Calculations on Sr2TeCl2 [Ibam] with PBE+D3(BJ) yield a cell volume (20 atoms) of 769.8 Å³ and a volume per atom of 38.49 Å³.

Calculations on La2YAlO6 [Amm2] with DFT (PBEsol) yield a cell volume (Z = 2) of 280.0 Å³.

With SevenNet-l3i5 (machine-learned potential), we obtain for Cd2SSe [P4/mmm] a cell volume of 89.49 Å³ and a number of formula units Z of 1.

Calculations on Mn7Pd [Im-3m] with DFT (PBEsol) yield a cell volume of 188.1 Å³ and a number of atoms in the cell of 16.

Calculations on La2C [R-3m] with r2SCAN meta-GGA yield a cell volume (hexagonal axes) of 252.4 Å³ and a number of formula units Z of 3.

With DFT (PBE), we obtain for I (iodine) [P41212] a cell volume of 385.0 Å³ and a number of atoms in the cell of 8.

With DFT (PBEsol), we obtain for Sr2ZrSnO6 [Fm-3m] a cell volume of 546.3 Å³ and a number of formula units Z of 4.

Calculations on Rb2AuLiSe2 [C2/m] with r2SCAN meta-GGA yield a cell volume of 418.5 Å³, a number of atoms in the cell of 12 and a volume per atom of 34.87 Å³.

With r2SCAN meta-GGA, we obtain for Y2RhCuAl4 [Amm2] a cell volume of 296.2 Å³, a number of atoms in the cell of 16 and a volume per atom of 18.51 Å³.

Calculations on CsAg2Te2 [Pnma] with r2SCAN meta-GGA yield a cell volume of 645.4 Å³, a number of formula units Z of 4 and a volume per atom of 32.27 Å³.

Calculations on La2TiN3 [C2/c] with r2SCAN meta-GGA yield a cell volume (Z = 8) of 770.9 Å³.

Calculations on C4H2O2N4Se9 [C2] with HSE06+D3 yield a cell volume of 805.1 Å³ and a number of formula units Z of 2.

Calculations on LiOsF6 [P312] with DFT (PBEsol) yield a cell volume (8 atoms) of 98.63 Å³ and a volume per atom of 12.33 Å³.

Calculations on ScPd5As [P4/mmm] with r2SCAN meta-GGA yield a cell volume of 112.1 Å³ and a number of formula units Z of 1.

With r²SCAN+rVV10, we obtain for TlCu2NbS4 [Ama2] a cell volume (Z = 4) of 718.4 Å³.

Calculations on hexagonal zinc telluride [P63mc] with bond-order (force field) yield a cell volume of 109.6 Å³, a number of formula units Z of 2 and a volume per atom of 27.40 Å³.